First-principles data

AlB2-type VB2 (P6/mmm); PET-MAD-S 1.6 (machine-learned potential); unit cell volume (Z = 1): 23.16 Å³
CdSiF6 (Fm-3m); DFT-r2SCAN; unit cell volume: 475.5 Å³; number of atoms in the cell: 32
BaSrHfSnO₆ (P2/m, monoclinic); SevenNet-0 (machine-learned potential); unit cell volume (Z = 1): 143.8 Å³; volume per atom: 14.38 Å³
Na3Al(PO4)2 (P-4c2); r²SCAN+rVV10; unit cell volume (Z = 2): 387.0 Å³; volume per atom: 13.82 Å³
TbCoN₂ (P4/mmm, tetragonal); DFT-r2SCAN; unit cell volume: 46.40 Å³; number of formula units Z: 1
KNiCu₅AlAs₂ (R3m, rhombohedral); DFT-r2SCAN; unit cell volume (hexagonal axes): 956.4 Å³; number of formula units Z: 6
TlInF6 (Pmn21); DFT-r2SCAN; unit cell volume (Z = 2): 191.5 Å³
Cs₂NaTlBr₆ (Fm3̄m, cubic); r²SCAN+rVV10; unit cell volume (Z = 4): 1389 Å³
ZnSc(PO₄)(SO₄) (I4̄m2, tetragonal); DFT-r2SCAN; unit cell volume (24 atoms): 250.3 Å³
InB₄AsSb₄ (R3m, rhombohedral); DFT-PBE; unit cell volume (hexagonal axes): 625.7 Å³; number of formula units Z: 3
YHf2N2 (Immm); DFT-r2SCAN; unit cell volume: 154.2 Å³; number of atoms in the cell: 10
Mg3Ni2Sb (Fd-3m); DFT-r2SCAN; unit cell volume (96 atoms): 1618 Å³